DFT results

| crystal | space group | theory | remark | result |
|---|---|---|---|---|
| 2H-YCuO2 | - | r²SCAN+U+rVV10 | - | total spin moment per formula unit 0.00 μB |
| Ag2Cr2SnS6 | C2/m, #12 | DFT-PBEsol | other calculations of this phase find no net moment | magnetic moment 6.00 μB/formula unit |
| Lu2SiO4(CN2) | Pnma, #62 | DFT-r2SCAN | - | total magnetic moment 0.00 μB per formula unit |
| ErGa6 | P4/nbm, #125 | DFT-r2SCAN | 4f moments left out | total magnetic moment per formula unit 0.00 μB |